1. amorphous Ni-W (44 at.% W, balance Ni): r²SCAN (remark: a learned potential made the glass) density 14.586 g/cm³, mean coordination 12.327, mean bond length 2.636 Å, formation energy 0.176 eV/atom
2. Ca₃Al₂As₄ [C2/c, monoclinic]: r2SCAN+rVV10 density 3.66 g/cm³, energy above competing phases -23 meV/atom, cohesive energy 4.08 eV/atom [measured: density = 3.71 g/cm³ (X-ray density, X-ray diffraction)]
3. Y₅Si₂ [P1, triclinic]: r²SCAN density 4.38 g/cm³, energy above competing phases 59 meV/atom, cohesive energy 4.82 eV/atom, states at Fermi level 0.57 per eV per atom
4. BiZnAlSe₄ [P4/nnc, tetragonal]: r2SCAN+rVV10 density 5.99 g/cm³, energy above competing phases 118 meV/atom, cohesive energy 3.33 eV/atom